Calculated properties

## Ca2ThTe4 (Cmmm)
DFT (r2SCAN) results
hole Fröhlich coupling constant α: 2.09
large-polaron binding energy E_p (holes): 48.5 meV
high-frequency dielectric constant ε_∞ used in the polaron model: 6.18
static relative permittivity ε_s entering the polaron model: 12.3
average LO phonon energy: 23 meV